DFT results

Task: estimate the Quantum ESPRESSO (PBE) result for 20 µm of 3C-C, doped to 2.8e16 cm⁻³ (remark: an upper limit).
Answer: log10 of the tunnelling current at breakdown -20 A/cm²

Q: What does VASP (PBE) give for 10 µm of 2H-BP, doped to 1e16 cm⁻³ (remark: an upper limit)?
A: The log10 of the tunnelling current at breakdown is -20 A/cm².

Task: estimate the VASP (mBJ) result for an Al3GaAs4 region 1.15 µm thick with a doping level of 1 × 10¹⁵ cm⁻³ (remark: an upper limit).
Answer: log10 of the tunnelling current at breakdown -20 A/cm²